compound & space group & method & adsorption energy of CO by HSE06 [eV] \\
\hline
Ag$_{2}$In$_{2}$SeS$_{3}$(101) surface & C2 & the study of adsorption in HSE06 (starting from r2SCAN+rVV10's structures) & -0.20 \\